Calculated properties

MnNi$_5$Cu$_6$ (space group Immm, no. 71) was studied in r2SCAN meta-GGA (remark: doubtful), where its conventional cell volume equals 269.0 Å³ and its number of formula units Z equals 2.